Simulation summary

compound  symmetry  case  theory  surface energy [J m⁻²]
tetragonal Zr2Zn (107) surface  I4/mmm, #139  -  DFT-r2SCAN  1.77
monoclinic OsGe2 (osmium digermanide)  C2/m, #12  (10-1) surface plane  DFT-r2SCAN  1.24